First-principles data

## Bi2WO6 (No. 41)
r2SCAN+rVV10 results
conventional cell volume (36 atoms): 491.0 Å³

## Hf6AuAs2 (No. 189)
MACE-MPA-0 (machine-learned potential) results
unit-cell volume (Z = 1): 176.9 Å³

## AuSbS2 (R-3m)
PET-OMAD-S (machine-learned potential) results
volume of the conventional unit cell (hexagonal axes): 237.6 Å³
number of formula units Z: 3

## RbAu3S2 (No. 164)
PBEsol+D3(BJ) results
remark: doubtful: it relaxed to a cell whose proportions differ from the given one's by over 8%
cell volume (6 atoms): 144.3 Å³

## Yb (No. 225)
r2SCAN+D3 results
unit-cell volume: 135.8 Å³
number of atoms in the cell: 4

## Fr3CrF6 (Fm-3m)
r2SCAN+U results
unit cell volume: 879.6 Å³
number of formula units Z: 4

## MgBe4Se5 (No. 36)
r2SCAN+rVV10 results
unit cell volume: 745.2 Å³
number of atoms in the cell: 40

## Sc4Ag2ZnGa (No. 166)
DFT (r2SCAN) results
volume of the unit cell (hexagonal axes, 24 atoms): 464.8 Å³

## Ti2Au3 (No. 129)
vdW-DF2 results
volume of the unit cell (Z = 2): 187.8 Å³

## CdGeAs2 (No. 39)
DFT (PBEsol) results
conventional cell volume: 807.6 Å³
number of formula units Z: 8

## UPu2HfN4 (No. 10)
DFT (r2SCAN) results
conventional cell volume: 113.0 Å³
number of atoms in the cell: 8
volume per atom: 14.12 Å³

## PdCuO2 (No. 12)
DFT (r2SCAN) results
unit cell volume (16 atoms): 204.6 Å³
volume per atom: 12.78 Å³

## Hf4Se7Te (No. 6)
PET-OMAD-S+D3(BJ) (machine-learned potential) results
conventional cell volume (12 atoms): 276.9 Å³
volume per atom: 23.08 Å³

## Ce2Se2BrCl (No. 115)
OFR2 results
volume of the conventional unit cell: 148.3 Å³
number of atoms in the cell: 6

## NiSi2O5 (No. 1)
r2SCAN+U results
unit cell volume: 1004 Å³
number of atoms in the cell: 72

## LaY2Sb3 (Immm)
r2SCAN+rVV10 results
volume of the conventional unit cell (12 atoms): 375.8 Å³
volume per atom: 31.32 Å³

## AlB2-type WB2
PET-OMAD-S (machine-learned potential) results
unit cell volume (Z = 1): 26.09 Å³

## Sb2SeTe2 (No. 10)
HSE06+D3(BJ) results
unit-cell volume (Z = 2): 287.4 Å³

## LaRh2B2C (I4/mmm)
DFT (r2SCAN) results
unit cell volume: 155.5 Å³
number of formula units Z: 2
volume per atom: 12.96 Å³

## Co2B (No. 140)
rVV10 results
unit-cell volume (Z = 4): 105.5 Å³

## Nb6Si5 (No. 72)
DFT (r2SCAN) results
unit cell volume (44 atoms): 691.2 Å³

## Ca2Mg3Al (No. 194)
DFT (r2SCAN) results
cell volume (12 atoms): 312.6 Å³
volume per atom: 26.05 Å³

## TaRh7 (No. 123)
DFT (r2SCAN) results
unit cell volume (Z = 1): 113.1 Å³

## Y4Ni2GaGe4 (No. 12)
DFT (r2SCAN) results
unit cell volume (22 atoms): 425.5 Å³